Simulation summary

| Crystal | Space group | Method | Result |
|---|---|---|---|
| C8H6Br2CdN4 | Cmcm | r2SCAN+rVV10 | distance to the convex hull 310 meV per atom; E_coh per atom 4.75 eV atom⁻¹; mass per unit volume 2.64 g cm⁻³ |
| monoclinic ScSbO4 | P2_1/c | r2SCAN | κph,a (300 K, r2SCAN BTE) 23.02 W/mK; lattice thermal conductivity along the b axis at 300 K (BTE, r2SCAN) 19.92 W/mK; r2SCAN BTE lattice thermal conductivity along c at 300 K 23.09 W/mK; thermal-conductivity-weighted median phonon mean free path at 300 K from r2SCAN BTE calculations 68.0 nm; mean κ_lat at 300 K with no phonon–isotope scattering (r2SCAN phonon BTE) 21.33 W/mK; four-phonon (4ph) share of scattering among the phonons responsible for heat transport at 300 K from the Peierls–Boltzmann equation in r2SCAN 3.0 % |
| Ba5Zr2P3 | P-6m2 | r2SCAN | V/N 43.7 Å^3/atom |
| monoclinic ZnCd3SeS2Te | Cm | r2SCAN | me* 0.13 m_e |
| orthorhombic Ga2SiO5 | Pnnm | PBEsol | one-third of the trace of the high-frequency dielectric tensor 3.288; isotropically averaged refractive index n(λ → ∞) 1.813 |
| tetragonal Ca4LaS5 | I4/mmm | r2SCAN | interband imaginary permittivity ε″ at 0.5 eV 0.07; interband imaginary permittivity ε″ at 0.75 eV 3.2; interband imaginary permittivity ε″ at 1 eV 5.8; interband imaginary permittivity ε″ at 1.25 eV 1.5; interband imaginary permittivity ε″ at 1.5 eV 0.86; interband imaginary permittivity ε″ at 2 eV 0.75 |
| tetragonal GeP | I4mm | r2SCAN | a-axis resistivity at 300 K 4.5 μΩ·cm; electrical resistivity along the c axis at 300 K 36 μΩ·cm |
| Sc4InGeN2 | P-6m2 | r2SCAN | bulk modulus 119 GPa |
| tetragonal Zr2Zn | I4/mmm | r2SCAN | shear elastic modulus 44.2 GPa; Young's modulus of elasticity 116 GPa; Poisson ratio (ν) 0.31; mass per unit volume 6.72 g cm⁻³; bulk modulus 104 GPa; universal elastic anisotropy (AU) 1.8 |
| monoclinic LuTiTaO6 | P2_1/c | r2SCANh, of the electrons alone, at long wavelengths | optical anisotropy Δn 0.092; optical index n 2.146 |
| LaY4LuO9 | Cm | SCAN | theoretical minimum direct energy gap 4.432 eV |
| monoclinic MoO2 | - | r2SCAN | plasma frequency ωp 2.4 eV; ⟨v_F²⟩^(1/2) 0.40 ×10⁶ m/s; total density of states at EF (spin up + spin down) 0.15 per eV per atom; dimensionless electron–phonon coupling (EPC) strength λ 0.22; transport electron-phonon coupling constant 0.25; phonon energy at which the cumulative transport electron-phonon coupling reaches half its total 42 meV |
| tetragonal BaZn2Al2 | P4/mmm | PBEsol | elastic stiffness constant C33 96.45 GPa; elastic stiffness constant C44 53.64 GPa; direction-averaged Drude plasma frequency 5.095 eV; in-plane Drude plasma frequency 5.456 eV; Drude plasma frequency for light polarized along c 4.282 eV; (ρλ)_avg over directions 14.62 10⁻¹⁶ Ω m² |
| V8Cr2Co | C2/m | r2SCAN | color coordinate L* 82; color coordinate a* 1; CIELAB b* 4; CIELAB chroma 4 |
| monoclinic V2CrPt8 | C2/m | r2SCAN | ⟨V_Bader⟩(V) 9.0 Å^3; ⟨V_Bader⟩(Cr) 9.7 Å^3; ⟨V_Bader⟩(Pt) 16.9 Å^3 |
| cubic CeSn3 | Pm-3m | revPBE+D3 | elastic stiffness constant C33 108 GPa; elastic stiffness constant C44 50.8 GPa; elastic stiffness constant C66 50.8 GPa |